## InAu5Al (space group P4/mmm)
GGA-PBEsol results
unit cell volume (7 atoms): 125.8 Å³